First-principles data

* monoclinic barium iridium trioxide (space group C2/m, #12): r2SCAN (remark: the magnetic order is undecided) magnetic moment 0.00 μB/formula unit
* Tl2VCS (space group P-6m2): PBEsol (remark: another spin order may be lower) magnetic moment 0.82 μB/formula unit
* BaIr₂B₂ (space group I4/mmm, #139): PBE magnetic moment 0.00 μB/formula unit
* sulvanite-type Cu3VTe4 (space group P-43m): r²SCAN+rVV10 magnetic moment 0.00 μB/formula unit